## Rb₂Cu₃AcF₁₂ [R3̄m, No. 166]
r²SCAN results
formation energy from the elements: -2.71 eV atom⁻¹

## CsRbCdZnF6 [F-43m]
GAM results
formation energy from the elements: -2.59 eV atom⁻¹

## NbW2C2N [Amm2]
SOGGA results
formation energy from the elements: -0.53 eV atom⁻¹

## CoMn₃O₄ [Amm2, No. 38]
r2SCAN+U results
formation energy from the elements: -1.74 eV atom⁻¹

## LaPuNBr₃ [C2/m, No. 12]
r2SCAN+rVV10 results
formation energy from the elements: -2.05 eV atom⁻¹

## Si5C [I-4m2]
GGA-PBEsol results
formation energy from the elements: 0.23 eV atom⁻¹

## In₂HfSe₃ [P2₁/m, No. 11]
LDA results
remark: doubtful: it includes the strain energy of another functional's geometry
formation energy from the elements: -0.73 eV atom⁻¹

## Cs₂Rb₂Te₃S₃ [P1, No. 1]
r2SCAN+rVV10 results
formation energy from the elements: -0.97 eV atom⁻¹